VMo4 [No. 12] was studied in r²SCAN, where its width of the hyperbolic frequency range equals 0.00 eV and its average imaginary part of the interband relative permittivity (800–2500 nm) equals 36.
Sc5Co4Si10 [P4/mbm] was studied in r²SCAN, where its elastic tensor component C11 equals 273 GPa, its elastic tensor component C12 equals 73.1 GPa, its elastic tensor component C13 equals 75.8 GPa, its elastic tensor component C33 equals 257 GPa, its elastic tensor component C44 equals 63.6 GPa and its elastic tensor component C66 equals 83.6 GPa.
MoFe2Ni [No. 123] was studied in r²SCAN, where its principal EFG component V_zz at the Ni site equals -1.70 ×10²¹ V/m², its asymmetry parameter η of the Ni EFG tensor equals 0.00, its magnitude of the Ni quadrupole coupling constant equals 6.66 MHz and its highest-frequency Ni NQR line equals 3.33 MHz.
Within r²SCAN+rVV10, sodium tetrafluoroantimonate [No. 14] is found to have an average Bader charge of Na of 0.91 e, an average Bader charge of Sb of 2.22 e and an average Bader charge of F of -0.78 e.
Within r²SCAN, Sc2Ir5Sb [No. 55] is found to have a Sc 3d partial density of states at the Fermi level per eV per Sc atom of 0.11, an Ir 5d partial density of states at the Fermi level per eV per Ir atom of 0.59, a Sb 5s partial density of states at the Fermi level per eV per Sb atom of 0.016 and a Sb 5p partial density of states at the Fermi level per eV per Sb atom of 0.11.
Within r²SCAN, Sc6RhBi2 [No. 189] is found to have a saturation magnetic polarisation J_s of 0.18 T and a spin polarisation P(E_F) of 18 %.
Ca2Al2O5 [Ima2] was studied in r²SCAN, where its elastic tensor component C11 equals 238 GPa, its elastic tensor component C12 equals 138 GPa, its elastic tensor component C13 equals 104 GPa, its elastic tensor component C22 equals 276 GPa, its elastic tensor component C23 equals 57.5 GPa and its elastic tensor component C33 equals 285 GPa.
Within r²SCAN+SOC, Sc3Fe7B2 [No. 166] is found to have an E_MAE of 0.060 meV per magnetic atom, a μ₀H_a of 1.2 T, a dimensionless magnetic hardness (κ) of 0.78, an upper bound on (BH)_max of 185 kJ/m³ and a spin-only saturation magnetization μ₀M_s of 0.96 T.
Within r²SCAN, Fe5Zn2B2 [Cmce] is found to have an enthalpy of formation of -0.05 eV per atom.
tetragonal WO3 (001)/tetragonal SrMoO4 (001) was studied in r²SCAN+rVV10, where its ideal work of separation (W_sep) equals 0.770 J/m^2, its shortest nearest-neighbour distance across the interface equals 2.13 Å and its interfacial dipole equals 0.881 eV.
Within r²SCAN with HSE06 band edges, Mg vacancy in Ca3MgO4 [Cmmm] (in the growth that favours it most) is found to have a formation energy at the VBM for charge state +2 of 3.39 eV, a formation energy at the VBM for charge state +1 of 3.43 eV, a formation energy at the VBM for charge state -1 of 3.96 eV and a formation energy at the VBM for charge state -2 of 5.29 eV.
La7Mg2N8 [No. 166] was studied in r²SCAN, where its magnetic moment equals 0.00 Bohr magnetons per atom.